DFT results

formula  space group  method  result
chalcopyrite CdSiAs2  -  MS2  unit cell volume (Z = 4) 375.0 Å³; volume per atom 23.44 Å³
RbTm5TeS7  No. 8  r2SCAN+rVV10  unit cell volume 732.5 Å³; number of formula units Z 2; volume per atom 26.16 Å³
calcium lead tin oxide (CaPbSn2O6)  No. 123  DFT (PBEsol)  unit cell volume (Z = 1) 132.5 Å³; volume per atom 13.25 Å³
aluminum oxide (Al2O3)  No. 160  PW91  unit cell volume (hexagonal axes) 139.3 Å³; number of formula units Z 3; volume per atom 9.285 Å³